DFT results

1. Sc2H2IBr3 (P3m1): PET-MAD-S 1.6+D3(BJ) (machine-learned potential) unit cell volume (Z = 1) 161.2 Å³
2. spinel Fe2MnO4 (Fd-3m): r2SCAN0 unit cell volume 610.4 Å³, number of formula units Z 8, volume per atom 10.90 Å³
3. Nb4Ru2NiAl9 (P4mm): PBEsol unit cell volume 240.6 Å³, number of atoms in the cell 16
4. ordered Sn0.5Si0.5O2 (Cmmm): PBE unit cell volume 123.0 Å³, number of atoms in the cell 12
5. AlZnScO4 (R3m): LDA unit cell volume (hexagonal axes) 219.6 Å³, number of formula units Z 3
6. GaRu2V (P4/mmm): MS0 unit cell volume 53.39 Å³, number of atoms in the cell 4
7. ThTi2O6 (C2/m): r2SCAN+rVV10 unit cell volume 230.0 Å³, number of atoms in the cell 18
8. CuAg (P4/nmm): MS0 (remark: doubtful: it relaxed to a cell whose proportions differ from the given one's by over 8%) unit cell volume 56.34 Å³, number of atoms in the cell 4, volume per atom 14.09 Å³
9. NiAs-type TiAs (P63/mmc): PBEsol unit cell volume 68.50 Å³, number of formula units Z 2
10. Ni2NdSi2 (I4/mmm): PBE unit cell volume 158.5 Å³, number of formula units Z 2, volume per atom 15.85 Å³
11. Sc3CuN2S2 (P-4m2): HISS unit cell volume (Z = 1) 134.7 Å³, volume per atom 16.84 Å³
12. CrMgBiO5 (P2_1/c): r2SCAN+rVV10 unit cell volume 433.3 Å³, number of formula units Z 4
13. Rh4V3Ti (I4/mmm): MACE-MPA-0 (machine-learned potential) unit cell volume (16 atoms) 224.2 Å³
14. CaLi2SiO4 (I-42m): r2SCAN unit cell volume (Z = 2) 163.4 Å³
15. Sr3Zr2NbO9 (P-3m1): r2SCAN unit cell volume 208.3 Å³, number of formula units Z 1, volume per atom 13.89 Å³
16. In3Al3Sb3PAs2 (Cm): MACE-MPA-0+D3(BJ) (machine-learned potential) unit cell volume (24 atoms) 664.4 Å³, volume per atom 27.68 Å³
17. CrTiMo2N4 (P2/m): PBE unit cell volume 77.44 Å³, number of atoms in the cell 8
18. Ti2MgO4 (R3m): r2SCAN unit cell volume (hexagonal axes, Z = 6) 457.4 Å³
19. ZrY3O (Pm-3m): LDA unit cell volume 104.5 Å³, number of formula units Z 1
20. TiNbLi2 (P4/mmm): PBEsol unit cell volume 59.71 Å³, number of formula units Z 1
21. C18H10Cl2O2S2 (P21/c): LDA unit cell volume 680.4 Å³, number of formula units Z 2, volume per atom 10.01 Å³
22. Co2BeSi (Fm-3m): PBEsol unit cell volume (16 atoms) 149.5 Å³, volume per atom 9.343 Å³
23. MnBiF6 (P-1): r2SCAN+U+rVV10 unit cell volume (16 atoms) 227.4 Å³
24. GaAu (Pnma): r2SCAN unit cell volume 141.9 Å³, number of atoms in the cell 8, volume per atom 17.74 Å³
25. GaBSb2 (Cm): PET-MAD-S 1.6 (machine-learned potential) (remark: doubtful: it relaxed to a cell whose proportions differ from the given one's by over 8%) unit cell volume (Z = 2) 164.2 Å³
26. TaPrO4 (P2_1/c): HSE06 unit cell volume (Z = 4) 322.1 Å³, volume per atom 13.42 Å³
27. NbBi3O5 (P-1): r2SCAN+rVV10 unit cell volume (72 atoms) 1232 Å³
28. AuMo2Ta3 (P4/mmm): r2SCAN unit cell volume (Z = 1) 102.3 Å³, volume per atom 17.05 Å³
29. HfMgF6 (C2/m): WC unit cell volume 252.4 Å³, number of formula units Z 2
30. BeSrO2 (Cmcm): r2SCAN unit cell volume (Z = 4) 178.4 Å³, volume per atom 11.15 Å³
31. Ir7Ta (Fm-3m): BEEF-vdW unit cell volume (32 atoms) 478.0 Å³
32. AlRuY (P-6m2): PBEsol unit cell volume (3 atoms) 57.41 Å³